Computed values

DD-RSH-CAM, as a correction to r2SCAN+rVV10 predicts that the (110) surface plane of tetragonal ZnGa2GeN4 (space group I-42m, tetragonal) (against: GaN) has a surface ionisation energy by DD-RSH-CAM of 6.94 eV and a surface electron affinity by DD-RSH-CAM of 3.45 eV.